Simulation summary

Formula  Symmetry  Functional  Result
intermetallic Sc4Pd2AuGa  R-3m  r2SCAN meta-GGA  shear modulus μ 37.9 GPa; elastic modulus 102 GPa; negative ratio of transverse to axial strain 0.34; mass per unit volume 7.38 g/cm3; modulus of hydrostatic compression 109 GPa; elastic anisotropy index Aᵁ 0.47
calcium copper gold arsenide Ca2CuAuAs2  P-6m2  r2SCAN meta-GGA  reflectivity (450 nm) 47 %; reflectivity (550 nm) 49 %; reflectivity (633 nm) 48 %; reflectivity (650 nm) 46 %
intermetallic Mn5FeCo4  P4/mmm  r2SCAN meta-GGA  heat of formation -0.06 eV per atom
lanthanum copper aluminum silicide LaCuAl2Si  I4mm  r2SCAN meta-GGA  5d-projected electron count per La site in the occupied bands 2.4; occupied La 5d band center relative to the Fermi level -2.81 eV; 4f-projected electron count per La site in the occupied bands 0.2; occupied La 4f band center relative to the Fermi level -2.06 eV; 3d-projected electron count per Cu site in the occupied bands 9.7; occupied Cu 3d band center relative to the Fermi level -4.05 eV
EuScSi2O7  C2  r2SCAN meta-GGA  E above hull 8 meV atom⁻¹; crystal binding energy relative to isolated atoms 6.52 eV per atom; mass per unit volume 4.45 g/cm3
intermetallic Mg3Zr2Ti2  Cmmm  r2SCAN meta-GGA  mean Bader atomic volume of magnesium 18.2 Å³; mean Bader atomic volume of zirconium 28.0 Å³; mean Bader atomic volume of titanium 19.7 Å³
ungemachite (K3Na8Fe(NO3)2(SO4)6·6H2O)  -  r²SCAN+U+rVV10  electric field gradient (EFG) V_zz at nitrogen nuclei -0.015 ×10²¹ V/m²; nitrogen electric field gradient (EFG) asymmetry parameter 0.00; unsigned quadrupole coupling constant (QCC) of N 0.0073 MHz; maximum nitrogen nuclear quadrupole resonance (NQR) frequency 0.0054 MHz; electric field gradient (EFG) V_zz at sulfur nuclei 3.17 ×10²¹ V/m²; sulfur electric field gradient (EFG) asymmetry parameter 0.12
BaSrCuSi3  Fmmm  r2SCAN meta-GGA  single-crystal elastic constant C11 151 GPa; single-crystal elastic constant C12 27.6 GPa; single-crystal elastic constant C13 30.2 GPa; single-crystal elastic constant C22 110 GPa; single-crystal elastic constant C23 23.5 GPa; single-crystal elastic constant C33 149 GPa